| Formula | System | Functional | Thermopower S with 1e+18 carriers/cm³ at 900 K [uV/K] | Thermopower S with 1e+19 carriers/cm³ at 900 K [uV/K] | Thermopower S with 1e+20 carriers/cm³ at 900 K [uV/K] | Thermopower S with 1e+21 carriers/cm³ at 900 K [uV/K] |
|---|---|---|---|---|---|---|
| cubic SrZrO3 | free holes | r2SCAN + spin-orbit coupling | 855 | 657 | 459 | 263 |